DFT results

| Formula | Space group | Method | Result |
|---|---|---|---|
| monoclinic Cs2LiAg3F6 (cesium lithium silver fluoride) | C2 | LDA | unit cell volume 379.3 Å³; number of atoms in the cell 24 |
| orthorhombic Li2BaP2 (lithium barium phosphide) | Fmmm | r2SCAN-L | volume of the unit cell 393.3 Å³; number of formula units Z 4 |
| brookite titanium(IV) oxide | - | r2SCAN+D3(BJ)-ATM | unit cell volume (24 atoms) 255.9 Å³ |
| stannite Cu2ZnSiTe4 | I-42m | r2SCAN | unit cell volume 425.3 Å³; number of formula units Z 2 |